Calculated properties

cubic PbTe(111)/rhombohedral Al2O3(0001) interface | r²SCAN+rVV10 with HSE06 band edges | valence offset (film less substrate) 2.56 eV | conduction offset (film less substrate) -5.25 eV